{"formula": "Sn3(PO4)2", "sg": "C2/c", "xc": "r²SCAN", "volume of the conventional unit cell [Å³]": 828.4, "number of atoms in the cell": 52, "volume per atom [Å³]": 15.93}
{"formula": "1T-PdSe2", "sg": "P-3m1", "xc": "LDA", "cell volume [Å³]": 56.23, "number of atoms in the cell": 3, "volume per atom [Å³]": 18.74}
{"formula": "SrAgBiSe3", "sg": "P21/m", "xc": "HSE06", "cell volume V (12 atoms) [Å³]": 330.5}
{"formula": "Mn3Pd", "sg": "Pm-3m", "xc": "PBEsol", "conventional cell volume [Å³]": 45.74, "number of formula units Z": 1}
{"formula": "Fr2SnS4", "sg": "C2/m", "xc": "r2SCAN+rVV10", "unit cell volume [Å³]": 980.0, "number of formula units Z": 4}
{"formula": "Ti4MoWP4", "sg": "P4/m", "xc": "PBEsol", "unit cell volume [Å³]": 137.7, "number of atoms in the cell": 10}
{"formula": "B4N3As", "sg": "P-6m2", "xc": "PBE+D3(BJ)", "volume of the conventional unit cell [Å³]": 91.37, "number of formula units Z": 1}
{"formula": "orpiment (As2S3)", "xc": "AM05", "remark": "it relaxed far from the starting structure", "cell volume [Å³]": 792.2, "number of formula units Z": 4, "volume per atom [Å³]": 39.61}
{"formula": "TiNiSi4", "sg": "R-3m", "xc": "SevenNet-l3i5 (machine-learned potential)", "volume of the unit cell (hexagonal axes, Z = 3) [Å³]": 270.5, "volume per atom [Å³]": 15.03}
{"formula": "Li2NiIn", "sg": "F-43m", "xc": "r2SCAN+rVV10", "volume of the conventional unit cell (Z = 4) [Å³]": 231.7}
{"formula": "Nb2N", "sg": "Pnnm", "xc": "r²SCAN", "volume of the conventional unit cell (6 atoms) [Å³]": 80.76}
{"formula": "Cu5AuSn2", "sg": "Amm2", "xc": "PBEsol", "cell volume [Å³]": 236.1, "number of atoms in the cell": 16}
{"formula": "Ti3Pd2Zn", "sg": "P4mm", "xc": "r2SCAN+D3(BJ)", "unit cell volume [Å³]": 91.08, "number of atoms in the cell": 6, "volume per atom [Å³]": 15.18}
{"formula": "corundum-type Mg4Ta2O9", "sg": "P-3c1", "xc": "r²SCAN", "unit cell volume [Å³]": 321.9, "number of atoms in the cell": 30}
{"formula": "Mn3Au", "sg": "Fm-3m", "xc": "r²SCAN", "volume of the conventional unit cell (16 atoms) [Å³]": 252.0}
{"formula": "SnCdO2", "sg": "P4mm", "xc": "SevenNet-l3i5+D3(BJ) (machine-learned potential)", "cell volume [Å³]": 63.97, "number of atoms in the cell": 4, "volume per atom [Å³]": 15.99}
{"formula": "ScIrGa2", "sg": "Cmcm", "xc": "PET-OMat-S (machine-learned potential)", "conventional cell volume (Z = 4) [Å³]": 273.5}
{"formula": "TiWO4", "sg": "P2/m", "xc": "r2SCAN+U", "unit-cell volume (Z = 3) [Å³]": 198.7}
{"formula": "Cs2Rb2Ge4Nb2O15", "sg": "C2", "xc": "r²SCAN", "cell volume V (50 atoms) [Å³]": 869.0}
{"formula": "HfMn4As2", "sg": "P42/mnm", "xc": "PBEsol", "conventional cell volume [Å³]": 180.1, "number of atoms in the cell": 14}
{"formula": "Sc9V6C14", "sg": "C2/m", "xc": "r²SCAN", "unit cell volume (58 atoms) [Å³]": 663.5}
{"formula": "TeCl", "sg": "C2/m", "xc": "LDA", "cell volume V [Å³]": 434.4, "number of atoms in the cell": 16}
{"formula": "Sr", "sg": "Fm-3m", "xc": "r²SCAN", "volume of the unit cell (4 atoms) [Å³]": 227.2, "volume per atom [Å³]": 56.81}
{"formula": "CaAl2Si2", "sg": "P-3m1", "xc": "HSE06", "unit-cell volume [Å³]": 105.5, "number of atoms in the cell": 5}